| Formula | Space group | Theory | Result |
|---|---|---|---|
| CaNiNpO6 | C2/c, no. 15 | r2SCAN+U | shortest Ni–O bond length 1.88 angstrom; shortest Np–O bond length 1.95 angstrom; shortest Ca–O bond length 2.35 angstrom |
| Tl2MoOF5 | I4mm | r2SCAN+U+rVV10 shifted to the HSE06 gap | long-wavelength refractive index 1.86; high-frequency dielectric constant ε_∞ 3.46; index of refraction at 589 nm 1.90; static electronic birefringence 0.136; optical birefringence at 589 nm 0.151; Abbe number (ν_d) 26 |